| Crystal | Space group | Functional | Result |
|---|---|---|---|
| Ba$_2$SnPbO$_6$ | No. 139 | DFT (r2SCAN) | cell volume V 300.7 Å³; number of formula units Z 2 |
| Cs$_3$Ba$_2$TaO$_6$ | No. 12 | r2SCAN+rVV10 | cell volume V 479.3 Å³; number of atoms in the cell 24 |
| CrN | No. 140 | DFT (r2SCAN) | cell volume V (16 atoms) 186.2 Å³ |
| Na$_5$V$_2$F$_9$ | No. 8 | r2SCAN+U | cell volume V (Z = 2) 429.1 Å³; volume per atom 13.41 Å³ |